Ge1 Si1, O hopping between interstitial positions, ordered zinc-blende, neutral
functional: HSE06 hybrid DFT
remark: The final single points moved r2SCAN's barrier by -0.16 eV, so it depends on the k-points, or on which electronic state a run finds
E_m (3D): 2.30 eV

Cd2Zn3S3Se2 [Imm2]
functional: r2SCAN+D3(BJ)-ATM
electron band mass: 0.15 mₑ

tetragonal Pt4 Sc1 Zn3 [I4/mmm, tetragonal]
functional: r2SCAN meta-GGA
hyperbolic bandwidth: 0.00 eV
mean interband ε″ (800–2500 nm): 37

tetragonal F5 K2 Na1 O1 Ti1 [I4mm, tetragonal]
functional: HSE06 hybrid DFT
volume: 14.7 A^3/atom

CaCu3Ga2Ta2O12 [Pn-3]
functional: r2SCAN meta-GGA
highest phonon frequency ω_max: 794 cm-1
average phonon frequency: 354 cm-1
Debye characteristic temperature from the first moment of the phonon spectrum: 680 K
maximum phonon gap: 64 cm-1
zero-point energy: 65.9 meV per atom
mass-specific isochoric heat capacity at 298 K: 0.416 J/(g K)

hexagonal Au3 Co2 Zr3 [P-62m, hexagonal]
functional: r2SCAN meta-GGA
ε_2^inter(3 eV): 18
ε_2^inter(5 eV): 7.9

Ca2WO5 [C2], (20-1) surface, ending in Ca over O, from the bulk band edges
functional: r2SCAN meta-GGA
CBM depth below vacuum: 1.61 eV

hexagonal Bi2 Sr6 Zn1 [P-62m, hexagonal]
functional: r2SCAN+rVV10
compression modulus: 26 GPa

perovskite CaZrS3 [Pnma]
functional: r2SCAN meta-GGA
largest ω_LO among the polar modes: 397 cm-1

tetragonal Hg1 Mg1 Se2 [P-4m2, tetragonal], self-trapped hole (STH)
functional: r2SCAN+rVV10
remark: no self-trapped carrier was found
E_ST: 0.00 eV

monoclinic Ho1 Rb2 Se4 Sm1 [P2/m, monoclinic]
functional: r2SCAN+rVV10
volume: 30.5 A^3/atom

monoclinic As2 Ca1 O8 V1 [C2/m, monoclinic]
functional: HSE06 hybrid DFT
theoretical energy gap: 3.16 eV

cubic Ga1 Mn2 Nb1 [Fm-3m, cubic], without spin polarization
functional: HSE12
density of states N(E) averaged over approximately E_F ± 0.4 eV: 0.975 states/eV per atom
E − E_FM (FM-initialized reference): 2389 meV per Mn atom

tetragonal Cu1 Hf4 Si1 [P4/mcc, tetragonal]
functional: r2SCAN meta-GGA
bare intraband plasma frequency ħω_p: 3.00 eV
lowest principal unscreened plasma frequency: 2.52 eV
lowest plasmon frequency: 17.08 eV
absorptance averaged over the solar spectrum in the opaque limit: 41 %
luminous transmittance T_lum for a 10 nm thin film: 27 %
hyperbolic bandwidth: 0.00 eV

LaZrSn [I4/mmm], 119Sn Mössbauer spectrum
functional: r2SCAN meta-GGA
chemical isomer shift of tin relative to SnO₂ or CaSnO₃: 1.78 mm/s
Sn quadrupole splitting: 0.09 mm/s
V_zz(Sn): -1.09 ×10²¹ V/m²
electric field gradient asymmetry η at the tin nucleus: 0.00

monoclinic C₄H₁₄CdCl₄N₂ [P2₁/c, monoclinic]
functional: r2SCAN+rVV10
electron band mass: 0.82 mₑ